| Formula | Space group | Case | Functional | Remark | Result |
|---|---|---|---|---|---|
| SnYGe | #63 | - | r2SCAN+rVV10 | - | density 6.59 g/cm³; energy above competing phases -12 meV/atom; cohesive energy 4.68 eV/atom; states at Fermi level 0.40 per eV per atom |
| Ni4Cu3Zn | I4/mmm | -2.4% biaxial strain in the (100) plane, other dimensions held | MACE-MPA-0 (machine-learned potential) | - | energy relative to the unstrained cell 16.90 meV/atom; mean in-plane stress, positive in tension -10.46 GPa |
| AlMoTi2 | #225 | - | DFT (r2SCAN) | - | permittivity at 633 nm (ε1) 1.7; permittivity at 633 nm (ε2) 23 |
| NbMo5 | C2/m | - | hybrid DFT (HSE06) | - | calculated band gap 0.0 eV |
| ZrCrLi2S4 | #10 | - | r2SCAN + spin-orbit coupling | - | orbital moments (spins along b, Cr) -0.022 μB; orbital moments (spins along b, Zr) -0.001 μB |
| GeSc2SeTe3 | #160 | - | SCAN | doubtful: it includes the strain energy of another functional's geometry | formation energy -1.0 eV/atom |
| PtZn2O4 | #65 | - | PBE0-1/3 | - | calculated smallest direct gap 4.727 eV |
| ScMg6LiO8 | #123 | - | hybrid DFT (HSE06) | - | calculated band gap 6.0 eV |
| CdCoY2C | #123 | - | DFT (r2SCAN) | - | colour CIELAB (L*) 75; colour CIELAB (a*) -3; colour CIELAB (b*) -1; colour CIELAB (C*) 4 |
| RhRb4SCl12 | #123 | - | r2SCAN+rVV10 | - | log moment slope with log volume 0.67 |
| a-La40O60 (at.%) | - | substitutional Cr on the La site, mean over sites | hybrid DFT (HSE06) | this method missed its lab check; a learned potential made the glass; only 3 of 6 sites gave a value; often inside a band | vertical level above valence band (charge +2 to +3) -0.21 eV; vertical level below conduction band (charge +2 to +3) 4.98 eV |
| Ni8Co | #139 | - | DFT (r2SCAN) | - | largest atomic moment 2.08 μB; magnetisation 0.97 T; size of the spin polarisation at Fermi level 68 %; lead of parallel spins over the best other order 69 meV per magnetic atom |
| Sr4RhNbO8 | Cmmm | - | r2SCAN + spin-orbit coupling | - | undoped conductivity over relaxation time (900 K) 0.00042 ×10¹⁸ per Ω m s |
| AgAu3Sn2 | Cmcm | - | DFT (r2SCAN) | - | plasma frequency 5.65 eV; rms Fermi velocity 8.86 ×10⁵ m/s; resistivity times mean free path 14.7 ×10⁻¹⁶ Ω m²; lowest plasma frequency 5.31 eV; highest plasma frequency 5.96 eV; resistivity times mean free path along best axis 12.6 ×10⁻¹⁶ Ω m² |
| CaPdAu2 | P4/mmm | - | DFT (r2SCAN) | - | states at Fermi level with spin-orbit coupling 0.21 per eV per atom |
| WTa | #227 | - | DFT (r2SCAN) | - | mean Bader basin volume (Ta) 15.3 Å³; mean Bader basin volume (W) 18.2 Å³ |
| WGe2 | I4/mmm | - | r2SCAN + spin-orbit coupling | The undoped crystal's own electrons and holes change the coefficient by 10 μV/K or more up to 10²¹ per cm³ at 300 K, up to 10²¹ at 600 K and up to 10²¹ at 900 K, and the second set's often at heavier doping and lower temperature too. Those values, of which some even have their sign reversed, hang on the overlap, and on giving electrons and holes the same relaxation time. HSE06 gives these bands no gap | undoped carriers of each sign (300 K) 1.1e+21 per cm³; undoped carriers of each sign (600 K) 1.2e+21 per cm³; undoped carriers of each sign (900 K) 1.4e+21 per cm³ |
| TiTeO4 | #33 | - | r2SCANh | - | calculated least direct gap 3.19 eV; calculated band gap with spin-orbit coupling 3.17 eV; density 5.56 g/cm³; energy above competing phases 112 meV/atom |
| AlScY2O6 | #14 | conduction-band electrons | HSE06 + spin-orbit coupling | - | highest power factor over relaxation time (300 K) 4.9 ×10¹⁰ W/(m K² s); highest power factor over relaxation time (600 K) 12 ×10¹⁰ W/(m K² s); highest power factor over relaxation time (900 K) 17 ×10¹⁰ W/(m K² s) |
| molybdenum ditelluride | #12 | - | r2SCAN+rVV10 | - | layer thickness between outermost nuclei 4.10 Å; layer spacing in the crystal 7.15 Å; shortest contact between layers 4.04 Å |
| Ga4SiO8 | #12 | - | DFT (r2SCAN) | - | electron Frohlich coupling 1.46; electron polaron binding 118 meV; electron polaron mass 0.42 m_e; hole Frohlich coupling 6.41; mean longitudinal polar phonon 80 meV |
| Ca5In2 | R-3m | - | DFT (r2SCAN) | - | colour CIELAB (L*) 77; colour CIELAB (a*) 0.00; colour CIELAB (b*) 5; colour CIELAB (C*) 5 |
| GdTlS2 | #166 | 155Gd Mössbauer effect | r2SCAN+rVV10 | - | isomer shift against a source in SmPd3 (Gd) 0.51 mm/s; quadrupole coupling (Gd) 1.84 mm/s; field gradient Vzz (Gd) 4.18 ×10²¹ V/m²; field gradient's asymmetry (Gd) 0.03 |
| BiPd9Mn2 | #123 | - | DFT (r2SCAN) | - | resistivity times mean free path along worst axis 18.1 ×10⁻¹⁶ Ω m²; spin polarisation of current 20 % |